* film of IrSn on 3C-SiC(100): r²SCAN with HSE06 band edges (remark: this method failed its lab check) Schottky barrier Φn 0.94 eV, Schottky barrier Φp 1.28 eV
* Im-3m Mo(110) on Pnma CaZrO3(100): r²SCAN+rVV10 with HSE06 band edges (remark: this method failed a lab check: a barrier's change between two metals on one substrate) Schottky barrier Φn 1.10 eV, Schottky barrier Φp 4.53 eV
* Cu3Sn(100) (Pmmn)/Zn2PN3(100) (Cmc21) interface: r²SCAN+rVV10 with HSE06 band edges (remark: this method failed a lab check: a barrier's change between two metals on one substrate) Schottky barrier Φn 2.15 eV, Schottky barrier Φp 2.06 eV
* R-3m PtTe(0001) on P-3m1 CaZn2As2(0001): r²SCAN+rVV10 with HSE06 band edges (remark: this method failed a lab check: a barrier's change between two metals on one substrate) Schottky barrier Φn 1.37 eV, Schottky barrier Φp -0.160 eV
* YMg(110) (Pm-3m)/BaPdS2(110) (Cmcm) interface: r²SCAN+rVV10 with HSE06 band edges (remark: this method failed a lab check: a barrier's change between two metals on one substrate) Schottky barrier Φn -0.13 eV, Schottky barrier Φp 1.33 eV
* Pd5B2(100) (C2/c)/MoSe2(0001) (P63/mmc) interface: r²SCAN+rVV10 with HSE06 band edges (remark: this method failed a lab check: a barrier's change between two metals on one substrate) Schottky barrier Φn 0.55 eV, Schottky barrier Φp 0.85 eV
* monolayer WSe2 on PtTe: r²SCAN+rVV10 with HSE06 band edges (remark: this method failed a lab check: a barrier's change between two contacts, against spectra) Schottky barrier Φn 1.25 eV, Schottky barrier Φp 0.499 eV
* LaMg(110) (Pm-3m)/LaLuO3(100) (Pnma) interface: r²SCAN+rVV10 with HSE06 band edges (remark: this method failed a lab check: a barrier's change between two metals on one substrate) Schottky barrier Φn 1.79 eV, Schottky barrier Φp 4.77 eV
* Fm-3m Pt(100) on P4/nmm Ba2OTe(001): r²SCAN+rVV10 with HSE06 band edges (remark: this method failed a lab check: a barrier's change between two metals on one substrate) Schottky barrier Φn 0.23 eV, Schottky barrier Φp 2.19 eV
* β-silicon nitride-type Si3N4(10−10)/Li(110) interface: r²SCAN+rVV10 with HSE06 band edges Schottky barrier Φn 3.43 eV
* Nb(110) (Im-3m)/SrBi2Ta2O9(110) (Cmc21) interface: r²SCAN+rVV10 with HSE06 band edges (remark: this method failed a lab check: a barrier's change between two metals on one substrate) Schottky barrier Φn 0.675 eV, Schottky barrier Φp 3.06 eV
* WC(10-11) (P-6m2)/La2GeI2(0001) (R-3m) interface: r²SCAN+rVV10 with HSE06 band edges (remark: this method failed a lab check: a barrier's change between two metals on one substrate) Schottky barrier Φn -0.08 eV, Schottky barrier Φp 0.71 eV
* Cr3Si(110) (Pm-3n)/Bi2Al4O9(010) (Pbam) interface: r²SCAN+rVV10 with HSE06 band edges (remark: this method failed a lab check: a barrier's change between two metals on one substrate) Schottky barrier Φn 1.57 eV, Schottky barrier Φp 2.29 eV
* amorphous Al0.7Si0.3O1.2N0.3 on monolayer WSe2: r²SCAN with hybrid band edges (remark: a learned potential made the glass; this method failed its lab check) electron barrier from WSe2 into Al0.7Si0.3O1.2N0.3 1.328 eV, hole barrier from WSe2 into Al0.7Si0.3O1.2N0.3 3.376 eV
* NaF(110)/Al(001) interface: r²SCAN+rVV10 with HSE06 band edges Schottky barrier Φn 1.89 eV
* TaRu(111) (P4/mmm)/CaMg2As2(10-11) (P-3m1) interface: r²SCAN+rVV10 with HSE06 band edges (remark: this method failed a lab check: a barrier's change between two metals on one substrate) Schottky barrier Φn 0.741 eV, Schottky barrier Φp 1.10 eV
* monolayer antimonene on NbS2: r²SCAN+rVV10 with HSE06 band edges (remark: this method failed a lab check: a barrier's change between two contacts, against spectra) Schottky barrier Φn 1.47 eV, Schottky barrier Φp 0.00339 eV
* Y2SiO5(−111)/Co(0001) interface: r²SCAN+rVV10 with HSE06 band edges Schottky barrier Φn 3.03 eV
* Pd(111) (Fm-3m)/MgCN2(01-12) (R-3m) interface: r²SCAN+rVV10 with HSE06 band edges (remark: this method failed a lab check: a barrier's change between two metals on one substrate) Schottky barrier Φn 3.00 eV, Schottky barrier Φp 2.02 eV
* PtSe2(0001) (P-3m1)/AlInAs2(100) (P-4m2) [zincblende (110)] interface: r²SCAN+rVV10 with HSE06 band edges (remark: this method failed a lab check: a barrier's change between two metals on one substrate) Schottky barrier Φn 0.850 eV, Schottky barrier Φp 0.548 eV
* CoSi(110) (P213)/La2Zr2O7(110) (Fd-3m) interface: r²SCAN+rVV10 with HSE06 band edges (remark: this method failed a lab check: a barrier's change between two metals on one substrate) Schottky barrier Φn 1.64 eV, Schottky barrier Φp 3.91 eV
* Pa(110) (I4/mmm)/Cu2HgSiTe4(103) (I-42m) interface: r²SCAN+rVV10 with HSE06 band edges (remark: this method failed a lab check: a barrier's change between two metals on one substrate) Schottky barrier Φn 0.28 eV, Schottky barrier Φp 0.41 eV
* NiSi2(111) (Fm-3m)/Er2O2Se(0001) (P-3m1) interface: r²SCAN+rVV10 with HSE06 band edges (remark: this method failed a lab check: a barrier's change between two metals on one substrate; 4f levels left out) Schottky barrier Φn 0.230 eV, Schottky barrier Φp 2.74 eV
* a-Dy0.9Al0.1O0.91N0.39–GaN interface: r²SCAN with hybrid band edges (remark: a learned potential made the glass; this method failed a lab check: barrier for electrons; 4f levels left out) electron barrier from GaN into Dy0.9Al0.1O0.91N0.39 0.804 eV